According to r2SCAN+rVV10, cubic KNpS3 (Pm-3m) has a band centre from the Fermi level (filled shells, S 3p) of -2.35 eV.
According to HSE06 hybrid DFT, rhombohedral Hg3MnS4 (R3m) has a net magnetic moment of 0.00 μB/atom.
At the r2SCAN+rVV10 level, trigonal RbPbInCl6 (P-31c) shows a bulk modulus of 16 GPa.
According to r2SCAN meta-GGA, orthorhombic Sc3Ir4Al (Pmmm) has an interband ε2 (0.5 eV) of 77, an interband ε2 (0.75 eV) of 84, an interband ε2 (1 eV) of 58, an interband ε2 (1.25 eV) of 41, an interband ε2 (1.5 eV) of 26 and an interband ε2 (2 eV) of 15.
At the r2SCAN+U shifted to the HSE06 gap level, BaHo2NiO5 (Immm) shows a refractive index at 589 nm (along a) of 2.05, a refractive index at 589 nm (along b) of 2.04 and a refractive index at 589 nm (along c) of 2.08.
At the r2SCAN+rVV10 level, rhombohedral bismuth ferrite (11-20) on a cubic gallium nitride (110) substrate shows a work of separation of 2.44 J/m², a shortest distance across of 1.87 Å and an interface dipole of -0.03 eV.
At the r2SCAN+U level, monoclinic vanadium(III) oxyfluoride (P21) (at 600 K) shows a median free path (heat carriers) of 13 nm, a median speed (heat carriers) of 3.9 km/s and a median lifetime (heat carriers) of 3.2 ps.
According to PET-OMat-S+D3(BJ) (machine-learned potential), tetragonal AgZn2GaSe4 (I-42m) (-1.2% uniaxial strain along [110]) has an energy relative to the unstrained cell of 0.681 meV/atom and a uniaxial stress, positive in tension of -0.755 GPa.
At the r2SCAN meta-GGA level, tetragonal La2Pt3Zn4In (P-4m2) shows a field gradient Vzz (La) of 5.37 ×10²¹ V/m², a field gradient's asymmetry (La) of 0.07, a quadrupole coupling size (La) of 26.7 MHz, a highest NQR line (La) of 5.73 MHz, a field gradient Vzz (In) of -5.74 ×10²¹ V/m² and a field gradient's asymmetry (In) of 0.00.
According to PET-OMAD-S (machine-learned potential), orthorhombic Ru2GeSb (Pmc21) has a lowest optical phonon at the zone centre (negative if imaginary) of 89.60 cm⁻¹.
According to a photodiode's simulation (drift-diffusion, with HSE06's gap and AMSET on r2SCAN's bands), tetragonal yttrium oxyfluoride (P4/nmm) (remark: for evenly absorbed light, since the calculation absorbs none) has a photodiode bandwidth of 0.69 GHz and a saturation current density of 271.7 A/cm².
At the r2SCAN with HSE06 band edges level, a crystalline AlTi/a-HfO2 gate stack, interfacial oxygen 2 nm⁻² (remark: a learned potential made the glass; doubtful) shows a hole barrier of 4.279 eV.
At the r2SCAN meta-GGA level, a crystalline Zr3AlC4/a-Al2O3 gate stack, interfacial oxygen 7 nm⁻² (remark: a learned potential made the glass; this method failed its lab check) shows an effective work function of 4.350 eV.
According to HSE06 hybrid DFT, orthorhombic Dy2NpN4 (Pbam) (remark: 4f levels left out) has a calculated band gap of 2.19 eV.
At the HSE06+SOC level, holes in perrierite-type Sr4Ti5Si4O22 (C2/m) (remark: The holes are so heavy that they may hop rather than move in bands, which the calculation assumes) shows a Seebeck coefficient at 300 K (doping 1e+18 per cm³) of 682 μV/K, a Seebeck coefficient at 300 K (doping 1e+19 per cm³) of 484 μV/K, a Seebeck coefficient at 300 K (doping 1e+20 per cm³) of 285 μV/K and a Seebeck coefficient at 300 K (doping 1e+21 per cm³) of 81 μV/K.
According to r2SCAN+rVV10, monoclinic Cs3Pm2ErTe6 (C2/m) has a nearest neighbours (Er–Te) of 3.08 Å, a nearest neighbours (Pm–Te) of 3.16 Å and a nearest neighbours (Cs–Te) of 3.76 Å.
At the r2SCAN meta-GGA level, monoclinic Ti4W2Si3C3 (C2/c) shows a mean Bader basin volume (Ti) of 9.1 Å³, a mean Bader basin volume (W) of 14.0 Å³, a mean Bader basin volume (Si) of 18.4 Å³ and a mean Bader basin volume (C) of 11.1 Å³.
At the r2SCAN meta-GGA level, orthorhombic LaY2Zn4Si4 (Immm) shows a permittivity at 633 nm (ε1) of 3.9 and a permittivity at 633 nm (ε2) of 18.
At the SOGGA level, monoclinic PbSn2HgTe4 (P2/m) shows a density of states within about 0.4 eV of the Fermi level of 0.375 states/eV per atom.
According to r2SCAN meta-GGA, tetragonal Fe3PdPt12 (P4/mmm) has a nearest neighbours (Fe–Pt) of 2.68 Å, a nearest neighbours (Pt–Pt) of 2.73 Å and a nearest neighbours (Pd–Pt) of 2.76 Å.
At the WC level, rhombohedral B7N3As2Sb2 (R3m) shows a density of states within about 0.4 eV of the Fermi level of 0.106 states/eV per atom.
According to r2SCAN meta-GGA, orthorhombic Hf2ZrCo4Si4 (Immm) has a quadrupole coupling size (Zr) of 12.5 MHz, a highest NQR line (Zr) of 3.76 MHz, a field gradient Vzz (Co) of -4.16 ×10²¹ V/m², a field gradient's asymmetry (Co) of 0.44, a quadrupole coupling size (Co) of 42.2 MHz and a highest NQR line (Co) of 8.87 MHz.
According to rev-vdW-DF2, monoclinic ZnWS4 (C2/c) has a volume of 21.8 Å³/atom.
According to r2SCAN+rVV10, orthorhombic NaCuAl2Te4 (Pmn21) has a net magnetic moment of 0.00 μB/atom.